| Compound | Space group | Theory | Magnetic moment per atom [μ_B/atom] |
|---|---|---|---|
| La8Co4Ag | C2/m, monoclinic | r²SCAN | 0.03 |
| BaCu2Ge2O7 | Pnma, orthorhombic | r²SCAN+U | 0.00 |